CsTlO2 [P63/mmc] / vdW-DF-cx / net spin moment: 0.00 μB/atom
Mn4Pt4BiSb3 [P-43m] / TM / net spin moment: 1.35 μB/atom
Y4ZnN3 [P63/mmc] / r2SCAN / net spin moment: 0.08 μB/atom
NiFeS4 [P21/c] / r2SCAN / net spin moment: 0.00 μB/atom
UFeGa5 [P4/mmm] / r2SCAN / net spin moment: 0.16 μB/atom
Pt7Ni2 [P-31m], under 7.5 GPa / r2SCAN / net spin moment: 0.44 μB/atom
MnNiPdO6 [P312] / B3LYP / net spin moment: 0.33 μB/atom
Cu(IO3)2·2H2O [P21/c] / r²SCAN+rVV10 / net spin moment: 0.00 μB/atom
Fe6GaSi [R-3m] / PBEsol / net spin moment: 1.34 μB/atom
MnGeO2 [Cmc21], (010) plane strained biaxially by +2% / HSE06 / net spin moment: 0.00 μB/atom
Bi3TeS2 [P-3m1] / r²SCAN+rVV10 / net spin moment: 0.00 μB/atom
ordered AlAs0.25P0.75 [Amm2] / r²SCAN+rVV10 / net spin moment: 0.00 μB/atom
SrAuSb [F-43m] / r²SCAN+rVV10 / net spin moment: 0.00 μB/atom
L10 RhMn [P4/mmm] / LDA / net spin moment: 0.00 μB/atom
MnGeOSe [P4/nmm] / r²SCAN+rVV10 / net spin moment: 0.00 μB/atom
Y2Tc2O7 [Fd-3m] / r2SCAN / net spin moment: 0.00 μB/atom